First-principles data

crystal & symmetry & theory & result \\
\hline
V$_2$MgI$_6$ & C2/m, #12 & r2SCAN+U+rVV10 & magnitude of C$_Q$(V) 0.353 MHz; maximum vanadium nuclear quadrupole resonance (NQR) frequency 0.076 MHz \\
In$_3$Pt$_2$Gd$_3$ & P-62m, #189 & DFT (r2SCAN) & magnitude of C$_Q$(In) 191 MHz; maximum indium nuclear quadrupole resonance (NQR) frequency 31.2 MHz \\
Rh$_3$Co$_3$CaAs$_4$ & P-6m2, #187 & DFT (r2SCAN) & magnitude of C$_Q$(Co) 11.7 MHz; maximum cobalt nuclear quadrupole resonance (NQR) frequency 2.48 MHz; V$_{zz}$ at the Rh nucleus -5.12 ×10²¹ V/m²; rhodium electric field gradient (EFG) asymmetry parameter 0.50 \\
Al$_2$Mg$_5$Ba & Immm, #71 & DFT (r2SCAN) & magnitude of C$_Q$(Al) 0.287 MHz; maximum aluminum nuclear quadrupole resonance (NQR) frequency 0.082 MHz \\